First-principles data

With r2SCAN+rVV10 with HSE06 band edges, we obtain for I41/amd TbAsO4(110) on P21/c La2Si2O7(001) (remark: 4f levels left out) a valence-band edge of TbAsO4 above that of La2Si2O7 of -0.973 eV and a conduction-band edge of TbAsO4 above that of La2Si2O7 of -1.92 eV.
Calculations on clinoenstatite (MgSiO3) with DFT-r2SCAN yield a frequency of the most intense IR-active phonon of 936 cm⁻¹, an integrated IR intensity (strongest peak) of 461 km/mol, a ΣI_IR of 3402 km/mol and a highest polar longitudinal optical phonon frequency of 1155 cm⁻¹.
Calculations on Ca3In2As4 [No. 58] with r2SCAN+rVV10 yield a specific heat capacity at constant volume c_V (T = 298 K) of 0.330 J/g·K.
With DFT-r2SCAN, we obtain for Ca2CuUS5 [No. 36] a cell volume per atom of 23 A^3/atom.
Calculations on HfTiNi4Al2 [No. 123] with DFT-r2SCAN yield an elastic modulus c11 of 288 GPa, an elastic modulus c12 of 95.9 GPa, an elastic modulus c13 of 147 GPa, an elastic modulus c33 of 240 GPa, an elastic modulus c44 of 81.8 GPa and an elastic modulus c66 of 49.2 GPa.
Calculations on GaCoF6 [R-3] (at 10 GPa) with DFT (LDA) yield an average DOS within approximately ±0.2 eV of the Fermi level of 0.870 states/eV per atom, a spin polarization ratio near the Fermi energy of -99.40 % and a maximum spin magnetic moment on a single atom of 3.021 μ_B.
With DFT-HSE06, we obtain for Sr2As2S5 [Pca21] a theoretical bandgap energy of 2.0 eV.
With PBEsol+DMFT, we obtain for HfZrTa2V4Ge4 [I4mm] a maximum long-time d-shell magnetic moment in the paramagnetic phase of 0.105 μ_B, a max. instantaneous d moment of 1.823 μ_B and a mass enhancement m*/m of 1.123.
With r2SCAN+rVV10, we obtain for C17H16N2 [P-1] an electron effective mass for density of states calculations of 5.2 m0, a N_C (300 K) of 3e+20 cm⁻³, an energy separation to the next conduction band of 0.08 eV, a hole mass of 7.9 m0, a m_h* (DOS) of 5.4 m0 and an effective density of states at the valence band edge at 300 K of 3.1e+20 cm⁻³.
Calculations on Na5InS4 [P21/m] with r2SCAN+rVV10 yield a heat of formation of -1.2 eV atom⁻¹.
Calculations on CsCdBiCl6 [No. 149] with DD-r2SCANH yield a theoretical bandgap energy of 6.7 eV.
With r2SCAN+rVV10, we obtain for CsRbFe2Se4 [No. 5] a conduction-band effective mass at 2° from the c axis of 2.1 m0, an electron mass in a direction 2° away from the perpendicular to the b–c plane of 9.6 m0 and an electron effective mass along b of 15 m0.
Calculations on NbCo2B2 [No. 139] with DFT-r2SCAN yield an interband part of Im ε(ω) at a photon energy of 0.5 eV of 67, an interband part of Im ε(ω) at a photon energy of 0.75 eV of 31, an interband part of Im ε(ω) at a photon energy of 1 eV of 26, an interband part of Im ε(ω) at a photon energy of 1.25 eV of 29, an interband part of Im ε(ω) at a photon energy of 1.5 eV of 26 and an interband part of Im ε(ω) at a photon energy of 2 eV of 21.
Calculations on K2U2O7 [No. 14] with DFT-r2SCAN yield an average Bader volume of K of 19.5 Å3, an average Bader volume of U of 14.9 Å3 and an average Bader volume of O of 16.4 Å3.
Calculations on La4MnGa12 [Im-3m] with DFT-r2SCAN yield a 5d orbital population per La atom (occupied states) of 2.4, a lanthanum 5d band centre (filled states only, Fermi level at zero) of -2.41 eV, a 4f orbital population per La atom (occupied states) of 0.2, a lanthanum 4f band centre (filled states only, Fermi level at zero) of -1.44 eV, a 3d orbital population per Mn atom (occupied states) of 5.5 and a manganese 3d band centre (filled states only, Fermi level at zero) of -3.02 eV.
Calculations on β′-TaRu(110) on top of hexagonal BN(0001) with r2SCAN+rVV10 yield a closest atomic contact across the interface of 2.23 Å and an interfacial dipole of 1.55 eV.
Calculations on AlTaO4 [No. 1] (at the lattice parameters of GaTaO4) with DFT-r2SCAN (remark: doubtful) yield an electron effective mass of 1.71 m0.
Calculations on tetragonal Sn(100) on top of hexagonal LaCu2(10-11), fit 2 with r2SCAN+rVV10 yield a separation work of 1.96 J/m^2, a closest atomic contact across the interface of 2.56 Å and a work function difference (Sn minus LaCu2) of 0.982 eV.
With QSGW, we obtain for Sr2HfS4 [Pbam] a theoretical bandgap energy of 3.1 eV.
With r2SCAN with HSE06 band edges, we obtain for an interstitial H atom (H_i) in minium (Pb3O4) (Δμ from equilibrium with the host's decomposition products) a defect formation energy with E_F halfway between the VBM and CBM of 0.47 eV.
With r2SCAN+U, we obtain for MgNiMoO(PO4)2 [No. 62] an effective density of states at the valence band edge at 300 K of 1.2e+20 cm⁻³, a splitting between the top valence band and the next same-spin band of 0.00 eV and an energy offset to the valence-band maximum of the other spin channel of 1.38 eV.
With SevenNet-l3i5+D3(BJ) (machine-learned potential), we obtain for LaHBrI [No. 160] (at 1 gigapascals) a lowest optical-branch frequency at the BZ center (negative for an imaginary mode) of 72.26 cm⁻¹.
With r2SCAN+rVV10, we obtain for YMo6Te8 [No. 148] a tellurium 5p band centre (filled states only, Fermi level at zero) of -3.30 eV.
With DFT-r2SCAN, we obtain for Gd2Ge2O7 [P41212] a maximum spin moment within an atomic sphere of 6.85 μ_B, an average spin splitting in the highest 1 eV of occupied states of 0.010 eV, a mean spin-splitting energy over the first 1 eV of the unoccupied bands of 0.003 eV and an energy difference E_non-AM − E_AM between the most stable non-altermagnetic and altermagnetic orders of 0.3 meV per magnetic atom.